crystal & theory & remark & result \\
\hline
Ag3In with 2/15 of the Ag sublattice occupied by Pt and 1/5 of the In sublattice by Ga & r2SCAN & it fails the test of stability & relative volume change upon formation from the pure elements -6.19 %; enthalpy of formation -0.1015 eV/atom; reaction energy for formation from competing phases 0.091 eV/atom \\
Ni5Al3 with Sb on 4 of 9 Al sites & r2SCAN & it fails the test of stability & relative volume change upon formation from the pure elements -17.0 %; enthalpy of formation -0.290 eV/atom; reaction energy for formation from competing phases 0.12 eV/atom \\
Ag3In with 3/15 of the Ag sublattice occupied by Au and 1/5 of the In sublattice by Zn & r2SCAN & - & relative volume change upon formation from the pure elements -5.20 %; enthalpy of formation -0.0770 eV/atom; reaction energy for formation from competing phases 0.038 eV/atom \\
Zn-substituted Au5Sn (1 of 4 Sn sites) & r2SCAN & - & relative volume change upon formation from the pure elements -3.24 %; enthalpy of formation -0.0380 eV/atom; reaction energy for formation from competing phases 0.035 eV/atom \\
stoichiometric Cu2Al3 & r2SCAN & - & relative volume change upon formation from the pure elements 2.93 %; enthalpy of formation -93.10 kJ/mol; reaction energy for formation from competing phases -0.90 kJ/mol; elastic modulus 168.400 GPa; B_0 117.7 GPa; shear modulus 66.8 GPa \\
AuIn2 with 3/7 of the Au sublattice occupied by Zn and 4/14 of the In sublattice by Sn & r2SCAN & - & relative volume change upon formation from the pure elements 3.32 %; enthalpy of formation -0.146 eV/atom; reaction energy for formation from competing phases 0.032 eV/atom \\
stoichiometric Pd5Al & r2SCAN & - & relative volume change upon formation from the pure elements -3.07 %; enthalpy of formation -274.2 kJ/mol; reaction energy for formation from competing phases -31.8 kJ/mol; elastic modulus 149 GPa; B_0 177 GPa; shear modulus 55 GPa \\
Cu11Sb3 with Au on 10 of 22 Cu sites and Zn on 2 of 6 Sb sites & r2SCAN & it fails the test of stability & relative volume change upon formation from the pure elements -4.26 %; enthalpy of formation 0.00716 eV/atom; reaction energy for formation from competing phases 0.081 eV/atom \\